## HfTaNi$_6$ (P$\bar{6}$m2)
PET-OMat-S (machine-learned potential) results
unit cell volume: 100.2 Å³
number of atoms in the cell: 8
volume per atom: 12.52 Å³

## Nb$_4$Fe$_4$CoSb$_4$ (P$\bar{4}$3m)
r2SCAN+rVV10 results
unit cell volume: 213.5 Å³
number of atoms in the cell: 13

## Mg$_4$Pd$_2$Zn$_3$ (P$\bar{3}$m1)
DFT-r2SCAN results
unit cell volume: 145.5 Å³
number of formula units Z: 1
volume per atom: 16.17 Å³

## BiGaO$_3$ (P2$_1$/m)
DFT-r2SCAN results
unit cell volume (10 atoms): 133.0 Å³
volume per atom: 13.30 Å³

## V5AlC2 (Immm)
DFT-r2SCAN results
unit cell volume: 182.9 Å³
number of atoms in the cell: 16

## neodymium phosphide (Fm$\bar{3}$m)
DFT-r2SCAN results
unit cell volume (8 atoms): 206.2 Å³

## Mg$_2$YAs$_2$ (P$\bar{3}$m1)
BLYP results
unit cell volume (5 atoms): 117.8 Å³

## GaAlN$_2$ (P3m1)
DFT-r2SCAN results
unit cell volume: 44.32 Å³
number of atoms in the cell: 4